Simulation summary

HSE06 hybrid DFT run on CsCl-type MnRh finished: theoretical band gap = 0.00 eV
DFT-LDA run on Zn2PtGe (space group P63/mmc, hexagonal), +1.5% biaxial strain parallel to (0001) finished: theoretical band gap = 0.00 eV
r²SCAN+rVV10 run on SnO (space group Pmn21, orthorhombic) finished: theoretical band gap = 1.66 eV; vs observed: SnO (P4/nmm): band gap 0.7 eV (indirect, optical absorption)
DFT-LDA run on GaYH6 (space group R-3m, rhombohedral), +2% biaxial strain parallel to (0001) finished: theoretical band gap = 0.00 eV
evGW0@r²SCAN run on ScGe2BiTe5 (space group P3m1, trigonal), -3% biaxial strain parallel to (0001) finished: theoretical band gap = 0.66 eV
r2SCAN meta-GGA run on ScAuGe (space group F-43m) finished: theoretical band gap = 0.39 eV
HSEsol run on Pd2YZn (space group P4/mmm, tetragonal) finished: theoretical band gap = 0.00 eV
HSE06 hybrid DFT run on InAl5As3Bi3 (space group P3m1, trigonal), lattice parameters set to InAl5As3Sb3 values finished: theoretical band gap = 0.39 eV